Q: What does an independent-particle absorption spectrum (r²SCAN, shifted to HSE06's gap) give for Zr3PbO4F6 in No. 225?
A: The calculated height of the onset of absorption above the band gap is 0.90 eV, the birefringence at 589 nm is 0.000 and the refractive index at 589 nm is 1.99.